First-principles data

Within PBE+U, monoclinic CoF11Hf2Li (C2/m) is found to have a volume of the conventional unit cell (Z = 2) of 411.9 Å³.
monoclinic F4GePb (P21) was studied in r²SCAN+rVV10 (remark: doubtful: it relaxed to a cell whose proportions differ from the given one's by over 8%), where its cell volume equals 181.6 Å³, its number of formula units Z equals 2 and its volume per atom equals 15.14 Å³.